{"formula": "Magnéli phase V4O7", "xc": "r2SCAN+U", "conventional cell volume (Z = 2) [Å³]": 223.3}
{"formula": "Sc2PBi", "sg": "P63/mmc", "xc": "PBEsol", "unit cell volume [Å³]": 173.2, "number of atoms in the cell": 8, "volume per atom [Å³]": 21.65}